Computed values

formula; symmetry; system; theory; remark; result
Cs3AuGe4; Pmmn, no. 59; uniaxially strained by -1.5% along [010]; HSE06@PBE; -; computed minimum direct band gap 1.425 eV
Ac2MnScS6; P2_1/c, no. 14; -; r2SCAN meta-GGA; -; "Bader partial charge averaged over Mn sites 1.36 e; Bader partial charge averaged over Sc sites 1.85 e; Bader partial charge averaged over Ac sites 2.12 e; Bader partial charge averaged over S sites -1.24 e"
Sc3AsTe2; C2/c, no. 15; -; r2SCAN meta-GGA; -; "volume-normalised absorption cross-section of a small spherical particle in water over 400–700 nm 11 μm²/μm³; volume-normalised absorption cross-section of a small spherical particle in water over 700–1350 nm 15 μm²/μm³"
RbKPbSnBr2Cl4; P-1; S on Cl's site; the study of a defect (r2SCAN+rVV10, against HSE06's band edges, with one trapped carrier's self-interaction removed); -; defect formation enthalpy at mid-gap E_F under the growth conditions most favourable to the defect 0.07 eV
Na3FeO4; P2/c, no. 13; -; r2SCAN+U; -; largest sphere-integrated spin magnetic moment 2.69 Bohr magnetons
TaMnIrAl; F-43m; -; r2SCAN meta-GGA; -; "centroid of the Ta-projected phonon DOS 158 cm⁻¹; centroid of the Mn-projected phonon DOS 249 cm⁻¹; centroid of the Ir-projected phonon DOS 151 cm⁻¹; centroid of the Al-projected phonon DOS 316 cm⁻¹"
Sc5Sb4Se; Immm, no. 71; -; r2SCAN meta-GGA; -; B_0 73 GPa
TbCo4B; P6/mmm, no. 191; -; r2SCAN meta-GGA; -; B_0 167 GPa
SrCu2AlSi; Imm2; -; r2SCAN meta-GGA; -; "modulus of the aluminum nuclear quadrupole coupling e²Qq/h 3.87 MHz; highest NQR transition frequency for Al 1.13 MHz; electric field gradient (EFG) V_zz at silicon nuclei 1.41 ×10²¹ V/m²; quadrupole asymmetry parameter for silicon 0.27"
Cs2TlAgBr6; Fm-3m, no. 225; -; r2SCAN+rVV10; -; ΔH_f -1.2 eV/atom
In2Al2N3Sb; Pm; neutral In vacancy (site 2 of 4), 32-atom cell; r2SCAN meta-GGA; doubtful: a reported test of magnetic order or of stability may not show what is said of it; largest displacement of a host atom 0.831 Å
Li2HfBr6; R-3; -; PBEsol+U+D3(BJ); -; "average high-frequency dielectric constant 3.660; mean long-wavelength refractive index 1.913; refractive index difference n_e − n_o -0.145"
MgAl2O4 spinel; Fd-3m, no. 227; -; DD-RSH-CAM; -; computed DD-RSH-CAM direct–fundamental gap difference E_g,dir − E_g 0.00 eV
Ta3Sb deposited on c-BN(110); -; -; r2SCAN meta-GGA; -; interface energy 3.28 J/m²
K2HfBr5Cl; I4mm, no. 107; -; r2SCAN with spin–orbit coupling; -; band gap E_g including spin-orbit coupling (r2SCAN) 3.30 eV
tetragonal MoSi2(001)/cubic PbS(100) junction; -; -; r2SCAN+rVV10; this method failed a lab check: work of separation; work of separation W_sep 1.09 J/m²